* D022 TaAl3: MACE-MPA-0 (machine-learned potential) cell volume V (Z = 2) 122.3 Å³, volume per atom 15.28 Å³
* tetragonal Hf1 S8 Zr3 (P-4m2): SevenNet-l3i5+D3(BJ) (machine-learned potential) cell volume V 246.4 Å³, number of formula units Z 1, volume per atom 20.53 Å³
* CdMg2ZnO4 (Amm2): DFT-PBEsol cell volume V 215.7 Å³, number of formula units Z 2
* ZrO2 (C2/m): MACE-MPA-0 (machine-learned potential) cell volume V (Z = 8) 369.8 Å³
* orthorhombic Al3 Cu1 Hf1 Rh2 Zr2 (Amm2): DFT-r2SCAN cell volume V 302.8 Å³, number of formula units Z 2
* orthorhombic La2 S3 Sc1 (Immm): DFT-PBE cell volume V 276.3 Å³, number of atoms in the cell 12
* cubic Bi1 Li1 Mg1 Pt1 (F-43m): BLYP cell volume V (16 atoms) 320.6 Å³
* orthorhombic Ca2 Fe1 P2 Ru3 Si2 (Iba2): PET-OMat-S (machine-learned potential) cell volume V 646.1 Å³, number of atoms in the cell 40
* orthorhombic Ac1 Cs1 Mg1 Te3 (Cmcm): DFT-r2SCAN cell volume V (Z = 4) 1040 Å³
* tetragonal Ag1 Cu1 O1 Te1 (P4/nmm): DFT-r2SCAN cell volume V (8 atoms) 156.3 Å³
* tetragonal Al1 Pd2 Pt1 (P4/mmm): r2SCAN+SOC cell volume V (4 atoms) 58.22 Å³
* hexagonal close-packed Mg: MACE-MPA-0 (machine-learned potential) cell volume V (2 atoms) 45.51 Å³
* hexagonal Be5 Zr1 (P6/mmm): DFT-r2SCAN cell volume V (6 atoms) 62.43 Å³
* MgCdZn2O4 (Cm): MACE-MPA-0 (machine-learned potential) cell volume V (16 atoms) 214.5 Å³, volume per atom 13.40 Å³
* chalcopyrite CuAlTe2: DFT-PBEsol cell volume V (Z = 4) 429.3 Å³, volume per atom 26.83 Å³
* rock-salt SrS (Fm-3m): MACE-MPA-0 (machine-learned potential) cell volume V 222.6 Å³, number of formula units Z 4
* tetragonal Ba2MgSi2O7: DFT-r2SCAN cell volume V (24 atoms) 366.0 Å³, volume per atom 15.25 Å³
* monoclinic Li4 O16 Ti5 V3 (Cm): r2SCAN+U cell volume V 568.4 Å³, number of atoms in the cell 56
* orthorhombic F1 O5 Sb1 W1 (Imma): DFT-r2SCAN cell volume V (32 atoms) 554.6 Å³
* monoclinic Mg2 O1 S3 (P21): r2SCAN-L cell volume V 194.2 Å³, number of atoms in the cell 12
* monoclinic Dy2 N4 Tb1 Y1 (P2/m): DFT-r2SCAN cell volume V (8 atoms) 117.6 Å³, volume per atom 14.70 Å³
* monoclinic Al1 B3 P2 Sb2 (Pm): DFT-PBE cell volume V 136.3 Å³, number of formula units Z 1, volume per atom 17.04 Å³
* rhombohedral Cl1 Y1 (R-3m): rev-vdW-DF2 cell volume V (hexagonal axes, Z = 6) 328.6 Å³
* trigonal As2 B2 Ga1 N1 (P3m1): DFT (LDA) cell volume V 76.96 Å³, number of atoms in the cell 6
* Ag4Br3Cl (Pm-3m): DFT-PBE cell volume V 194.4 Å³, number of atoms in the cell 8, volume per atom 24.30 Å³
* tetragonal Ca4 Cd3 (I4/mmm): DFT-r2SCAN cell volume V (14 atoms) 419.7 Å³
* cubic As26 Ga27 Si1 (F-43m): DFT-r2SCAN cell volume V (Z = 4) 4908 Å³, volume per atom 22.72 Å³
* hexagonal Mg2 N1 Sn1 (P63/mmc): DFT-r2SCAN cell volume V 135.1 Å³, number of formula units Z 2
* tetragonal Al1 Cu1 F6 K2 (I4/mmm): DFT-r2SCAN cell volume V 268.4 Å³, number of atoms in the cell 20
* thenardite-type Ag2SO4: DFT-HSE06 cell volume V (56 atoms) 795.8 Å³
* rhombohedral Al4 P1 Sb3 (R3m): PET-OMAD-S (machine-learned potential) cell volume V (hexagonal axes) 642.0 Å³, number of atoms in the cell 24, volume per atom 26.75 Å³
* orthorhombic Fe1 Nb2 O6 (Pbcn): DFT-r2SCAN cell volume V 410.0 Å³, number of atoms in the cell 36, volume per atom 11.39 Å³